[r²SCAN] Bi2GeO5 in Cmc21, no. 36 (remark: signs depend on the cell's orientation): second-order NLO tensor element d32 = -3.69 pm/V, second-order NLO tensor element d31 = -1.87 pm/V, second-order NLO tensor element d33 = -0.53 pm/V
[r²SCAN] Ag2GeS3 in Cmc21, no. 36 (remark: signs depend on the cell's orientation): second-order NLO tensor element d31 = -29.4 pm/V, second-order NLO tensor element d32 = -29.0 pm/V, second-order NLO tensor element d33 = 25.5 pm/V
[r²SCAN] CdSSeZn in P3m1, no. 156 (remark: signs depend on the cell's orientation): second-order NLO tensor element d33 = 35.3 pm/V, second-order NLO tensor element d22 = 3.07 pm/V, second-order NLO tensor element d31 = 1.05 pm/V
[r²SCAN] MgSiAsP in I212121 (remark: signs depend on the cell's orientation): second-order NLO tensor element d14 = -48.3 pm/V
[r²SCAN] HfNi4Sb4Ti2 in I-42m, no. 121 (remark: signs depend on the cell's orientation): second-order NLO tensor element d14 = -59.8 pm/V
[r²SCAN] InGa7N8 in Cm (remark: signs depend on the cell's orientation): second-order NLO tensor element d11 = 3.04 pm/V, second-order NLO tensor element d13 = -1.76 pm/V, second-order NLO tensor element d12 = -1.71 pm/V, second-order NLO tensor element d32 = -1.60 pm/V, second-order NLO tensor element d33 = 1.55 pm/V, second-order NLO tensor element d31 = -0.11 pm/V
[r²SCAN] Mg4Te3Se in R3m (remark: signs depend on the cell's orientation): second-order NLO tensor element d33 = -9.52 pm/V, second-order NLO tensor element d22 = -6.62 pm/V, second-order NLO tensor element d31 = 4.87 pm/V
[r²SCAN] Al2S3SeZn in P1, no. 1 (remark: signs depend on the cell's orientation): second-order NLO tensor element d14 = -8.33 pm/V, second-order NLO tensor element d13 = -1.26 pm/V, second-order NLO tensor element d31 = 1.21 pm/V, second-order NLO tensor element d11 = -0.90 pm/V, second-order NLO tensor element d33 = -0.79 pm/V, second-order NLO tensor element d23 = -0.53 pm/V
[r²SCAN] MgBe2Te3 in Cc (remark: signs depend on the cell's orientation): second-order NLO tensor element d33 = -9.88 pm/V, second-order NLO tensor element d11 = 8.58 pm/V, second-order NLO tensor element d12 = -7.88 pm/V, second-order NLO tensor element d32 = 5.63 pm/V, second-order NLO tensor element d31 = 5.60 pm/V, second-order NLO tensor element d13 = -0.44 pm/V
[r²SCAN] half-Heusler LiNZn (remark: signs depend on the cell's orientation): second-order NLO tensor element d14 = -24.5 pm/V
[r²SCAN] Na4BeAlSi4O12Cl in I-4 (remark: signs depend on the cell's orientation): second-order NLO tensor element d14 = 0.38 pm/V, second-order NLO tensor element d31 = 0.05 pm/V
[r²SCAN] Ba4P2Pd in I-42d, no. 122 (remark: signs depend on the cell's orientation): second-order NLO tensor element d14 = 27.3 pm/V